Simulation summary

crystal & symmetry & method & fractional change in magnetic moment per fractional change in volume & modulus of hydrostatic compression [GPa] \\
\hline
SrNiIr & Imma & DFT-r2SCAN & 2.52 & 118 \\